At the r²SCAN+rVV10 level, Hf₂S₅ [Cmcm] shows a magnetic moment of 0.00 μB per formula unit.
At the PBEsol+SOC level, CrIr₃ [Pm3̄m] shows a net moment per formula unit of 1.20 μB.
According to PBEsol+SOC, Y₃Co₂Pd [P4/mmm] has a magnetic moment of 1.09 μB/formula unit.
At the GGA-PBEsol level, ScPtCoCu [Pmmm] (remark: another spin order may be lower) shows a total spin moment per formula unit of 0.63 μB.
At the DFT-LDA level, NpCuSbO [P4/nmm] (remark: another spin order may be lower) shows a total spin moment of 3.23 μB per formula unit.
According to r²SCAN, PtGaSi [F4̄3m] has a net moment of 0.00 μB per formula unit.
According to r²SCAN, CaSc3O5 [Cmcm] has a total spin moment of 0.00 μB/formula unit.
At the r²SCAN+rVV10 level, Y₅Ge₆ [Cmcm] shows a total magnetic moment per formula unit of 0.00 μB.
According to r²SCAN, Y₅N₄ [I4/mmm] has a magnetic moment of 0.00 μB per formula unit.
At the r²SCAN+U level, La2NiScO6 [C2/m] shows a magnetic moment per formula unit of 0.00 μB.
At the r²SCAN level, CsRbMn2Br6 [P-6m2] (remark: not the ground state) shows a net magnetic moment of 10.0 μB/formula unit.
At the r²SCAN+U+rVV10 level, rhombohedral CrCl₃ (remark: the magnetic order is undecided) shows a magnetic moment of 3.0 μB per formula unit.
According to r²SCAN, MgLa₂FeSe₆ [R3̄] (remark: another spin order may be lower) has a net moment per formula unit of 4.12 μB.
According to r²SCAN, Hf₂GeN₄ [P2₁/m] has a net magnetic moment of 0.00 μB per formula unit.
At the r²SCAN+rVV10 level, Li₃AlS₃ [C2] shows a total spin moment of 0.00 μB per formula unit.
At the r²SCAN+rVV10 level, Cs2MgNiH6 [I4/mmm] shows a net moment of 0.00 μB/formula unit.
According to r²SCAN, Cu₂NiIn [Pmmn] has a total spin moment of 0.00 μB per formula unit.
According to r²SCAN, Hf31RuO64 [P-42m] has a magnetic moment of 0.00 μB/formula unit.
According to r²SCAN, Cd₃In₃As₂PSe₃ [P3m1] has a net moment of 0.00 μB per formula unit.
According to r²SCANh, AgPS₃ [C2/m] has a total spin moment of 0.00 μB per formula unit.
According to LAK, La₄Cu₆MnS₁₀ [P1̄] has a total magnetic moment of 5.00 μB/formula unit.
According to r²SCAN+U, Tl₂NiMn₂O₆ [R3̄] (remark: the magnetic order is undecided) has a total spin moment of 4.00 μB per formula unit.
At the MS-B86bl level, Li4MnPd5 [P4/mmm] (remark: not the ground state) shows a total spin moment of 4.66 μB/formula unit.
At the DSH level, In2MnZnF6 [Fm-3m] (remark: other calculations of this phase find no net moment) shows a net moment of 5.0 μB/formula unit.